Task: estimate the PBEsol result for SnMgSb2 (space group Ima2, no. 46).
Answer: unit cell volume (Z = 4) 429.5 Å³

Task: estimate the MACE-MPA-0 (machine-learned potential) result for ZB gallium monoarsenide.
Answer: unit cell volume 189.0 Å³ and number of atoms in the cell 8

Task: estimate the AM05 result for MgRh2AgB (space group P4/mmm).
Answer: unit-cell volume (5 atoms) 69.94 Å³

Task: estimate the r2SCAN result for Se8S (space group C2, no. 5).
Answer: cell volume 524.3 Å³, number of atoms in the cell 18 and volume per atom 29.13 Å³

Task: estimate the r2SCAN result for BaTiO3 (barium metatitanate) (space group C222_1, no. 20).
Answer: conventional cell volume (60 atoms) 799.2 Å³ and volume per atom 13.32 Å³

Task: estimate the r2SCAN result for BePt2PdCa2 (space group P2_1/m, no. 11).
Answer: unit cell volume (Z = 2) 221.3 Å³

Task: estimate the r2SCAN result for Mg2RuGe (space group P63/mmc).
Answer: volume of the unit cell (8 atoms) 139.5 Å³ and volume per atom 17.44 Å³

Task: estimate the PBEsol result for C40 chromium disilicide.
Answer: cell volume V 104.3 Å³ and number of atoms in the cell 9

Q: What does SevenNet-l3i5+D3(BJ) (machine-learned potential) give for Bi8Te9 (space group R-3m)?
A: The unit cell volume (hexagonal axes) is 1718 Å³ and the number of formula units Z is 3.

Task: estimate the HSE06 result for GaFe3O6 (space group R3, no. 146).
Answer: unit cell volume (hexagonal axes, 30 atoms) 299.1 Å³

Task: estimate the r2SCAN+U result for V2FeLiO7 (space group C2, no. 5).
Answer: cell volume 266.2 Å³, number of atoms in the cell 22 and volume per atom 12.10 Å³

Q: What does MACE-MPA-0 (machine-learned potential) give for WMoSr2O8 (space group I-4m2, no. 119)?
A: The volume of the unit cell is 423.0 Å³ and the number of formula units Z is 2.